DFT results

Compound, Symmetry, Theory, Remark, Bulk/shear modulus ratio, Longitudinal acoustic velocity [km s⁻¹], Transverse wave speed cT [km s⁻¹], vm [km s⁻¹], Debye temperature [K], Minimum lattice thermal conductivity [W/mK]
V2RuRh, Amm2, r2SCAN meta-GGA, "metallic, and in good metals electrons carry most of the heat", 2.56, 6.29, 3.19, 3.57, 447, 1.2
hexagonal Ga2RuSc6, P-62m, r2SCAN meta-GGA, "metallic, and in good metals electrons carry most of the heat", 2.14, 5.35, 2.87, 3.21, 348, 0.82
monoclinic Mo2ZrO8, C2/c, r2SCAN meta-GGA, -, 2.25, 5.88, 3.10, 3.47, 439, 1.2
rhombohedral Al6ZnPdBa2, R-3m, r2SCAN meta-GGA, "metallic, and in good metals electrons carry most of the heat", 1.73, 4.92, 2.81, 3.12, 325, 0.71
tetragonal Hf4GeSi, P4/mcc, r2SCAN meta-GGA, "metallic, and in good metals electrons carry most of the heat", 1.38, 4.87, 2.96, 3.27, 365, 0.85
rhombohedral Nb6Ba7O21, R-3m, r2SCAN meta-GGA, "metallic, and in good metals electrons carry most of the heat", 1.91, 6.03, 3.35, 3.73, 458, 1.2
Ba2SrAg3O6, P4/mmm, r2SCAN meta-GGA, "metallic, and in good metals electrons carry most of the heat", 2.65, 4.41, 2.21, 2.48, 285, 0.73
orthorhombic AlZnCa2, Amm2, r2SCAN meta-GGA, "metallic, and in good metals electrons carry most of the heat", 1.60, 4.86, 2.84, 3.15, 313, 0.66
hexagonal Pd2IrMg3La3, P-62m, r2SCAN meta-GGA, "metallic, and in good metals electrons carry most of the heat", 3.16, 3.70, 1.74, 1.96, 204, 0.49
monoclinic C4H14CuK2N6O8, P2_1/c, r²SCAN+rVV10, -, 2.47, 3.95, 2.02, 2.27, 319, 0.99
Co(ClO4)2, R-3, r²SCAN+rVV10, -, 1.15, 4.15, 2.63, 2.89, 371, 0.97
PbReO4Cl, Pmn21, r2SCAN meta-GGA, -, 1.70, 2.57, 1.48, 1.64, 188, 0.46
orthorhombic Ir2Co3Ca2B4, Fmmm, r2SCAN meta-GGA, "metallic, and in good metals electrons carry most of the heat", 1.54, 6.14, 3.63, 4.02, 520, 1.4
monoclinic Al7Mn5Y, Cm, r2SCAN meta-GGA, "metallic, and in good metals electrons carry most of the heat", 1.25, 6.34, 3.94, 4.35, 518, 1.3
monoclinic OsNi2Li3O6, C2/m, r²SCAN+U, -, 1.86, 5.76, 3.22, 3.59, 511, 1.6
Co4ZnGa3, R-3m, r2SCAN meta-GGA, "metallic, and in good metals electrons carry most of the heat", 1.70, 5.64, 3.24, 3.60, 473, 1.3